Calculated properties

At the r2SCAN level, Sr2GeN2 (space group P42/mbc) shows a pressure derivative of the highest mode frequency of 5.6 cm-1/GPa, a Grüneisen parameter of the highest-frequency mode of 0.58, a γ_min for phonon modes with ω ≥ 50 cm-1 of 0.1 and a bulk modulus of elasticity of 68 GPa.
According to r2SCAN, CaPtIn₂ (space group Cmcm) has a pressure derivative of the highest mode frequency of 5.5 cm-1/GPa, a Grüneisen parameter of the highest-frequency mode of 2.11, a γ_min for phonon modes with ω ≥ 50 cm-1 of 1.3 and a bulk modulus of elasticity of 75 GPa.
At the r2SCAN level, orthorhombic SrSnO₃ (space group Pnma) shows a pressure derivative of the highest mode frequency of 7.3 cm-1/GPa, a Grüneisen parameter of the highest-frequency mode of 1.59, a γ_min for phonon modes with ω ≥ 50 cm-1 of 0.4 and a bulk modulus of elasticity of 162 GPa.
According to r2SCAN, diamond cubic Si (space group Fd-3m) has a pressure derivative of the highest mode frequency of 5.2 cm-1/GPa, a Grüneisen parameter of the highest-frequency mode of 0.98, a γ_min for phonon modes with ω ≥ 50 cm-1 of 0.98 and a bulk modulus of elasticity of 97 GPa. In the lab, it shows a bulk modulus of 98 GPa (isothermal).
At the r2SCAN level, WRu₃ (space group P6₃/mmc) shows a pressure derivative of the highest mode frequency of 1.9 cm-1/GPa, a Grüneisen parameter of the highest-frequency mode of 2.48, a γ_min for phonon modes with ω ≥ 50 cm-1 of 1.9 and a bulk modulus of elasticity of 333 GPa.
According to r2SCAN, InO (space group I4/mmm) has a pressure derivative of the highest mode frequency of 7.6 cm-1/GPa, a Grüneisen parameter of the highest-frequency mode of 1.39, a γ_min for phonon modes with ω ≥ 50 cm-1 of 0.6 and a bulk modulus of elasticity of 96 GPa.
At the r2SCAN level, CrP (space group Pnma) shows a pressure derivative of the highest mode frequency of 7.2 cm-1/GPa, a Grüneisen parameter of the highest-frequency mode of 1.56, a γ_min for phonon modes with ω ≥ 50 cm-1 of 0.47 and a bulk modulus of elasticity of 85 GPa.
According to r²SCAN+U, β-MnO₂ (space group P4₂/mnm) has a pressure derivative of the highest mode frequency of 5.5 cm-1/GPa, a Grüneisen parameter of the highest-frequency mode of 1.72, a γ_min for phonon modes with ω ≥ 50 cm-1 of -5.2 and a bulk modulus of elasticity of 249 GPa. In experiments on it, the bulk modulus is 260 GPa (pyrolusite, isothermal).
According to r2SCAN, PrZn₂Al₂ (space group I4/mmm) has a pressure derivative of the highest mode frequency of 6.3 cm-1/GPa, a Grüneisen parameter of the highest-frequency mode of 1.90, a γ_min for phonon modes with ω ≥ 50 cm-1 of 1.43 and a bulk modulus of elasticity of 84 GPa.